Simulation summary

## FeSn2C6N6 (space group P-3), mobile electrons
r2SCAN with spin–orbit coupling results
highest power factor over relaxation time (300 K): 15 ×10¹⁰ W/(m K² s)
highest power factor over relaxation time (600 K): 28 ×10¹⁰ W/(m K² s)
highest power factor over relaxation time (900 K): 36 ×10¹⁰ W/(m K² s)

## Hg3SeS2 (space group Cc), mobile electrons
r2SCAN with spin–orbit coupling results
remark: The undoped crystal's own electrons and holes change the coefficient by 10 μV/K or more up to 10¹⁸ per cm³ at 300 K, up to 10¹⁹ at 600 K and up to 10¹⁹ at 900 K, and the second set's often at heavier doping and lower temperature too. Those values hang on the overlap, and on giving electrons and holes the same relaxation time. r2SCAN can close a real gap
highest power factor over relaxation time (300 K): 0.69 ×10¹⁰ W/(m K² s)
highest power factor over relaxation time (600 K): 2.3 ×10¹⁰ W/(m K² s)
highest power factor over relaxation time (900 K): 4.7 ×10¹⁰ W/(m K² s)

## WAl2O6 (space group P42/mnm), mobile electrons
r2SCAN with spin–orbit coupling results
highest power factor over relaxation time (300 K): 5.1 ×10¹⁰ W/(m K² s)
highest power factor over relaxation time (600 K): 14 ×10¹⁰ W/(m K² s)
highest power factor over relaxation time (900 K): 22 ×10¹⁰ W/(m K² s)

## Mg6PdO8 (space group Fm-3m), electrons
r2SCAN with spin–orbit coupling results
highest power factor over relaxation time (300 K): 11 ×10¹⁰ W/(m K² s)
highest power factor over relaxation time (600 K): 27 ×10¹⁰ W/(m K² s)
highest power factor over relaxation time (900 K): 40 ×10¹⁰ W/(m K² s)

## BaGa2Se2S2 (space group Cccm), electrons
r2SCAN with spin–orbit coupling results
highest power factor over relaxation time (600 K): 9.5 ×10¹⁰ W/(m K² s)
highest power factor over relaxation time (900 K): 18 ×10¹⁰ W/(m K² s)

## Ga2Mg2CaN4 (space group Cm), mobile electrons
r2SCAN with spin–orbit coupling results
highest power factor over relaxation time (300 K): 1.9 ×10¹⁰ W/(m K² s)
highest power factor over relaxation time (600 K): 5.3 ×10¹⁰ W/(m K² s)
highest power factor over relaxation time (900 K): 9.4 ×10¹⁰ W/(m K² s)

## PbSbO2Cl (space group Cmcm), electrons
r2SCAN with spin–orbit coupling results
highest power factor over relaxation time (300 K): 2.5 ×10¹⁰ W/(m K² s)
highest power factor over relaxation time (600 K): 6.9 ×10¹⁰ W/(m K² s)
highest power factor over relaxation time (900 K): 16 ×10¹⁰ W/(m K² s)

## NiMgSrH4 (space group P213), mobile electrons
r2SCAN with spin–orbit coupling results
highest power factor over relaxation time (300 K): 34 ×10¹⁰ W/(m K² s)
highest power factor over relaxation time (600 K): 53 ×10¹⁰ W/(m K² s)
highest power factor over relaxation time (900 K): 59 ×10¹⁰ W/(m K² s)